Crystal & Space group & Theory & Remark & Result \\
\hline
CrNiRh & P2/m & r2SCAN & - & total magnetic moment 0.00 μB per formula unit \\
Cu2MnF8 & I-42m & r2SCAN+U & - & magnetic moment 0.00 μB per formula unit \\
Mn6CrO7 & I-4m2 & r2SCAN & - & magnetic moment 0.00 μB/formula unit \\
KAu3Sn3 & Pmmn & PBE & - & magnetic moment per formula unit 0.00 μB \\
FeRuZnGe & I4/mmm & PBEsol & another spin order may be lower & magnetic moment per formula unit 1.49 μB \\
BaZnF4 & Cmc2_1 & r2SCAN & - & magnetic moment 0.00 μB per formula unit \\
half-Heusler TiIrAs & - & r2SCAN+rVV10 & - & magnetic moment 0.00 μB per formula unit \\
Hf3Te2S2Cl4 & P2 & HSEsol & - & total magnetic moment 0.00 μB per formula unit \\
B3ON2F & P2_1 & r2SCAN+rVV10 & - & total magnetization per formula unit 0.00 μ_B \\
Zr5Cr & Cmmm & LDA & another spin order may be lower & total magnetic moment per formula unit 1.50 μB \\
Li2CdO2 & P-3m1 & r2SCAN & - & magnetic moment 0.00 μB/formula unit \\
chalcopyrite BeCN2 & I-42d & r2SCAN+rVV10 & - & net moment per formula unit 0.00 μB \\
V4Zn5 & I4/mmm & r2SCAN & - & total magnetization per formula unit 0.00 μ_B \\
Mg3(SO4)2(SeO4) & Pnma & r2SCAN & - & total spin moment 0.00 μB/formula unit \\
PrAsO4 & I4_1/a & HSE06 & 4f moments left out & net magnetic moment 0.00 μB per formula unit \\
YIr4B4 & P4_2/nmc & r2SCAN & - & net magnetic moment 0.00 μB/formula unit \\
L10 NiPd & - & PBEsol & - & total spin moment 1.03 μB/formula unit \\
NdBi2 & Cmcm & r2SCAN+rVV10 & 4f moments left out & net magnetic moment 0.00 μB/formula unit \\
Mn5B3 & I4/mcm & r2SCAN & - & total magnetic moment 8.6 μB per formula unit \\
Ca3Au2Bi2 & Cmmm & r2SCAN & - & net magnetic moment 0.00 μB per formula unit \\
Cu4ZnO3 & P6_3/mmc & r2SCAN & - & total magnetic moment 0.00 μB/formula unit \\
K2PtF6 & Pnma & r2SCAN+rVV10 & - & total magnetization per formula unit 0.00 μ_B \\
TaTcSi & Ima2 & r2SCAN & - & magnetic moment 0.00 μB per formula unit \\
Ba2Cu2AlF12 & P-1 & r2SCAN & - & net magnetic moment 0.00 μB per formula unit \\